Calculated properties

Mg2GeO4 in Pbam, (110) surface, 8.9 Å film by LAK → surface ionization energy 5.25 eV
Mg3WO6 in R-3, no. 148, Al-on-Mg substitution (Al(Mg)) by r2SCAN with HSE06 band edges → emission width at 300 K (hole capture at charge 0) 0.69 eV
K3SbO3 in P213 by r2SCAN meta-GGA (remark: without LO-TO splitting) → top optical phonon 674 cm⁻¹
NiCu4Sn in Pmmn, no. 59 by r2SCAN meta-GGA → energy of formation 0.04 eV per atom
Zr2MnAu in P4/mmm, no. 123 by r2SCAN + SOC → spin magnetisation 0.28 T
KInCl3 in R3, +1% biaxial strain in the (0001) plane, other dimensions held by HSE06 hybrid DFT → theoretical band gap 3.14 eV
Ba5Se4S in Immm, no. 71, Br-on-Se substitution (Br(Se)), 4j site at (0.5, 0, 0.3) by HSE06 hybrid DFT → transition level above valence band (+1/0) 2.80 eV, transition level below conduction band (+1/0) 0.04 eV
C17H11NO in P-1, no. 2 by r2SCAN+rVV10 → shear modulus 4.6 GPa, Young's modulus 12.4 GPa, Poisson ratio 0.34, density 1.42 g/cm³, hydrostatic bulk modulus 12.3 GPa, universal anisotropy index 6.8
TaNb2O6 in P21/c by r2SCAN meta-GGA → shear modulus 86 GPa, Young's modulus 227 GPa
pyrite-type ZnS2 by r2SCAN meta-GGA → mean phonon frequency (Zn) 114 cm-1, mean phonon frequency (S) 264 cm-1
CaTa4O11 in P6322, no. 182 by r2SCAN meta-GGA → electron density of states mass 13 m_e, effective density of conduction states at 300 K 1.2e+21 per cm³, distance to the next conduction band 0.00 eV, hole mass 3.2 m_e, hole density of states mass 3.7 m_e, effective density of valence states at 300 K 1.8e+20 per cm³
Fe11O12 in P-1, no. 2 by r2SCAN+U → elastic constant (C45) 1.3 GPa, elastic constant (C46) 1.8 GPa, elastic constant (C56) 0.9 GPa
CsAgCuTaTe4 in Ama2, temperature: 300 by HSE06 hybrid DFT → lattice thermal conductivity in its best direction at 300 K by the Boltzmann equation in HSE06 0.35 W/(m K), mean lattice thermal conductivity with one isotope of each element at 300 K by the Boltzmann equation in HSE06 0.23 W/(m K), share of the heat-carrying phonons' scattering that is by four-phonon collisions at 300 K by the Boltzmann equation in HSE06 26.7 %, free path beyond which half of the heat is carried at 300 K by the Boltzmann equation in HSE06 6.5 nm, lattice thermal conductivity along a at 300 K by the Boltzmann equation in HSE06 0.23 W/(m K), lattice thermal conductivity along b at 300 K by the Boltzmann equation in HSE06 0.13 W/(m K)
MgCdSSe in P3m1, no. 156, neutral missing Cd atom (v(Cd)) (site 1 of 3), 48-atom cell, chemical potentials of the pure elements by DFT (PBEsol) (remark: doubtful) → defect formation energy 3.46 eV
K3Mg2US6 in C2/m by r2SCAN shifted to the HSE06 gap → refractive index at long wavelengths 2.12, electronic permittivity 4.47, refractive index at 589 nm 2.21, birefringence at long wavelengths 0.093, birefringence at 589 nm 0.122, Abbe number 16
PrCrThN3 in Imm2, no. 44, neutral missing N atom (v(N)) by r2SCAN+rVV10 (remark: 4f moments left out) → change of the net moment by a vacancy 1.5 μB
monoclinic Ba2MgSi2O7 by r2SCAN meta-GGA → field gradient Vzz (Ba) -5.53 ×10²¹ V/m², field gradient's asymmetry (Ba) 0.81, quadrupole coupling size (Ba) 31.5 MHz, highest NQR line (Ba) 17.4 MHz, field gradient Vzz (Mg) -1.36 ×10²¹ V/m², field gradient's asymmetry (Mg) 0.58
Ca6AgIn2 in P-3m1, no. 164 by r2SCAN meta-GGA → field gradient Vzz (Ag) 6.81 ×10²¹ V/m², field gradient's asymmetry (Ag) 0.00
Eu2(SO4)3 in R-3c, no. 167 by r2SCAN meta-GGA → mean electron mass 17.00 electron masses
KBaSrO6I in R3, no. 146 by SCAN+rVV10 → theoretical smallest direct gap 2.696 eV
Mg2Rh5SiB2 in P4/mbm, no. 127 by r2SCAN meta-GGA → product of λ and the phonons' mean square energy in r2SCAN, with any correction for spin-orbit coupling 141 meV², logarithmic mean energy of the phonons that couple in r2SCAN, with any correction for spin-orbit coupling 23.7 meV, depairing current density without defects 0.00 MA/cm²
Ca2ZrSi4O12 in P21/m, no. 11 by r2SCAN meta-GGA → mean on site force constant (Ca) 105 N/m, mean on site force constant (Zr) 394 N/m, mean on site force constant (Si) 766 N/m, mean on site force constant (O) 331 N/m
(11-21) Rh3Sn2Si surface in P-62m, no. 189 by r2SCAN meta-GGA → surface energy 1.47 J/m²
Th4Cm3O14 in C2/m, no. 12 by r2SCAN meta-GGA → electron density of states mass 8.3 m_e, effective density of conduction states at 300 K 6e+20 per cm³, distance to the next conduction band of its spin 0.01 eV, hole mass 2.3 m_e, hole density of states mass 4.8 m_e, effective density of valence states at 300 K 2.6e+20 per cm³
Ba3Hf2O7 in I4/mmm, no. 139 by r2SCAN meta-GGA → theoretical least direct gap 4.25 eV
Co7Ag in Fmm2, +3% biaxial strain in the (001) plane by DFT (PBEsol) → density of states within about 0.2 eV of the Fermi level 1.021 states/eV per atom, spin polarisation near the Fermi level -70.09 %, largest spin moment on one atom 1.670 μB, mean in-plane stress, positive in tension 9.706 GPa
Sc6ZnSb2 in P-62m, no. 189 by r2SCAN meta-GGA → plasma frequency 1.64 eV, rms Fermi velocity 2.19 ×10⁵ m/s, resistivity times mean free path 43.7 ×10⁻¹⁶ Ω m², lowest plasma frequency 1.35 eV, highest plasma frequency 2.11 eV, resistivity times mean free path along best axis 27.5 ×10⁻¹⁶ Ω m²
Bi6SiTe10 in R-3m, no. 166 by r2SCAN+rVV10 → electron density of states mass 0.65 m_e, effective density of conduction states at 300 K 1.3e+19 per cm³, distance to the next conduction band 0.00 eV, hole mass 0.59 m_e, hole density of states mass 0.64 m_e, effective density of valence states at 300 K 1.3e+19 per cm³
InOBr in Pmmn, no. 59 by r2SCAN and r2SCAN+rVV10 → static permittivity 7.7
V5Cr in Cmmm, no. 65 by r2SCAN, for the best-conducting or the mean polarisation (remark: above a zero of ε1 at 1.64 eV that is too damped to count) → energy of the lowest plasmon for the best-conducting or the mean polarisation 10.51 eV
SrLaInO4 in Pca21, La vacancy by HSE06 hybrid DFT → transition level above valence band (+3/+1) 0.21 eV, transition level below conduction band (+3/+1) 4.10 eV, transition level above valence band (+1/0) 0.96 eV, transition level below conduction band (+1/0) 3.35 eV
CaLa2PtAl3Ge2 in Amm2, no. 38 by r2SCAN meta-GGA → bulk modulus 75 GPa